DFT results

## Pd1 Rh1 Te3 (Cmc21)
DFT-r2SCAN results
shear modulus: 35.3 GPa
Young's modulus: 94.7 GPa
Poisson ratio: 0.34
density: 8.42 g/cm³
hydrostatic bulk modulus: 98.9 GPa
universal anisotropy index: 0.05

## Ge1 Ir1 Zn1 (P4/nmm)
DFT-r2SCAN results
shear modulus: 67.3 GPa
Young's modulus: 176 GPa
Poisson ratio: 0.31
density: 11.5 g/cm³
hydrostatic bulk modulus: 152 GPa
universal anisotropy index: 0.32

## C2H10As2N2O4 (C2/c)
r²SCAN+rVV10 results
shear modulus: 9.0 GPa
Young's modulus: 23.5 GPa
Poisson ratio: 0.30
density: 2.38 g/cm³
hydrostatic bulk modulus: 19.0 GPa
universal anisotropy index: 1.1

## Pd3Pt4Cu (C2/m)
DFT-r2SCAN results
shear modulus: 63.7 GPa
Young's modulus: 175 GPa
Poisson ratio: 0.37
density: 16.4 g/cm³
hydrostatic bulk modulus: 226 GPa
universal anisotropy index: 0.92

## Al1 C2 Cr4 In1 (P-6m2)
DFT-r2SCAN results
shear modulus: 88.0 GPa
Young's modulus: 212 GPa
Poisson ratio: 0.20
density: 6.13 g/cm³
hydrostatic bulk modulus: 119 GPa
universal anisotropy index: 0.03

## RuP3O9 (C2/c)
DFT-r2SCAN results
shear modulus: 43.0 GPa
Young's modulus: 108 GPa
Poisson ratio: 0.25
density: 3.46 g/cm³
hydrostatic bulk modulus: 70.3 GPa
universal anisotropy index: 0.88

## TlTi2(PO4)3 (R-3c)
DFT-r2SCAN results
shear modulus: 61.9 GPa
Young's modulus: 160 GPa
Poisson ratio: 0.29
density: 4.09 g/cm³
hydrostatic bulk modulus: 125 GPa
universal anisotropy index: 0.55

## Ba3 Lu2 O6 (Cmce)
DFT-r2SCAN results
shear modulus: 42 GPa
Young's modulus: 110 GPa

## cubic K2Sn2O3
DFT-r2SCAN results
shear modulus: 19 GPa
Young's modulus: 46 GPa

## B2 Co3 Sc1 (P6/mmm)
DFT-r2SCAN results
shear modulus: 144 GPa
Young's modulus: 357 GPa

## Ba1 K1 O6 Sc1 W1 (F-43m)
DFT-r2SCAN results
shear modulus: 99 GPa
Young's modulus: 247 GPa

## Ag1 Au1 Pd6 (C2/m)
DFT-r2SCAN results
shear modulus: 47.0 GPa
Young's modulus: 129 GPa
Poisson ratio: 0.37
density: 12.6 g/cm³
hydrostatic bulk modulus: 168 GPa
universal anisotropy index: 1.6

## Ta2Be (I4/mcm)
DFT-r2SCAN results
shear modulus: 129 GPa
Young's modulus: 317 GPa

## Co3 Ga16 Gd4 (P4/mmm)
DFT-r2SCAN results
shear modulus: 66.3 GPa
Young's modulus: 161 GPa
Poisson ratio: 0.22
density: 8.02 g/cm³
hydrostatic bulk modulus: 94.9 GPa
universal anisotropy index: 0.09

## C28H38Br2Cu2N2P2PtS2 (P-1)
r²SCAN+rVV10 results
shear modulus: 5.0 GPa
Young's modulus: 13.1 GPa
Poisson ratio: 0.30
density: 2.02 g/cm³
hydrostatic bulk modulus: 10.0 GPa
universal anisotropy index: 1.7

## O1 Sc3 Sn1 (Pm-3m)
DFT-r2SCAN results
shear modulus: 33 GPa
Young's modulus: 90 GPa

## Cu1 Ga1 Pd1 (P3m1)
DFT-r2SCAN results
shear modulus: 48.2 GPa
Young's modulus: 131 GPa
Poisson ratio: 0.36
density: 9.73 g/cm³
hydrostatic bulk modulus: 151 GPa
universal anisotropy index: 2.0

## Hf2AlN MAX phase (P63/mmc)
DFT-PBEsol results
shear modulus: 116 GPa
Young's modulus: 283 GPa

## Fe1 Na1 O8 W2 (P2/c)
r²SCAN+U results
shear modulus: 50.3 GPa
Young's modulus: 129 GPa
Poisson ratio: 0.28
density: 6.76 g/cm³
hydrostatic bulk modulus: 97.1 GPa
universal anisotropy index: 0.75

## KNiIO6 (P312)
DFT-r2SCAN results
shear modulus: 33.4 GPa
Young's modulus: 85.1 GPa
Poisson ratio: 0.27
density: 4.12 g/cm³
hydrostatic bulk modulus: 50.1 GPa
universal anisotropy index: 3.0

## Ba3 Fe1 N3 (P63/m)
DFT-r2SCAN results
shear modulus: 20.8 GPa
Young's modulus: 52.6 GPa
Poisson ratio: 0.27
density: 5.36 g/cm³
hydrostatic bulk modulus: 33.6 GPa
universal anisotropy index: 0.52

## Al2 C2 Cr3 V1 (P3m1)
DFT-r2SCAN results
shear modulus: 133 GPa
Young's modulus: 311 GPa
Poisson ratio: 0.17
density: 5.16 g/cm³
hydrostatic bulk modulus: 158 GPa
universal anisotropy index: 0.01

## Fe2Ni6Cu (C2/m)
DFT-r2SCAN results
shear modulus: 89.1 GPa
Young's modulus: 233 GPa
Poisson ratio: 0.31
density: 8.93 g/cm³
hydrostatic bulk modulus: 204 GPa
universal anisotropy index: 1.3

## L10 MnPt
DFT-r2SCAN results
shear modulus: 95 GPa
Young's modulus: 243 GPa

## Ba4 Ga3 Zn2 (C2/m)
DFT-r2SCAN results
shear modulus: 14.3 GPa
Young's modulus: 35.9 GPa
Poisson ratio: 0.26
density: 5.24 g/cm³
hydrostatic bulk modulus: 24.3 GPa
universal anisotropy index: 0.56

## Ca1 Cu1 Ni1 P2 (I-4m2)
DFT-r2SCAN results
shear modulus: 74.0 GPa
Young's modulus: 183 GPa
Poisson ratio: 0.24
density: 5.09 g/cm³
hydrostatic bulk modulus: 116 GPa
universal anisotropy index: 0.35

## Pd1 Pt1 S4 (C2/m)
r²SCAN+rVV10 results
shear modulus: 23.3 GPa
Young's modulus: 59.6 GPa
Poisson ratio: 0.28
density: 6.04 g/cm³
hydrostatic bulk modulus: 32.5 GPa
universal anisotropy index: 6.5

## Ba3Ni(CN)3 (P63/m)
DFT-r2SCAN results
shear modulus: 21.3 GPa
Young's modulus: 55.9 GPa
Poisson ratio: 0.32
density: 4.29 g/cm³
hydrostatic bulk modulus: 50.3 GPa
universal anisotropy index: 1.3

## Ni9 Sn1 V2 (P4/mmm)
DFT-r2SCAN results
shear modulus: 93.3 GPa
Young's modulus: 244 GPa
Poisson ratio: 0.31
density: 9.04 g/cm³
hydrostatic bulk modulus: 213 GPa
universal anisotropy index: 0.46

## Nb1 O6 Re1 (P-421m)
r²SCAN+rVV10 results
shear modulus: 49 GPa
Young's modulus: 120 GPa

## Ir1 Pd2 Sc3 Sn3 (P-62m)
DFT-r2SCAN results
shear modulus: 51.0 GPa
Young's modulus: 134 GPa
Poisson ratio: 0.31
density: 8.56 g/cm³
hydrostatic bulk modulus: 117 GPa
universal anisotropy index: 0.56

## In1 Mn1 O3 (R3m)
DFT-r2SCAN results
shear modulus: 65 GPa
Young's modulus: 175 GPa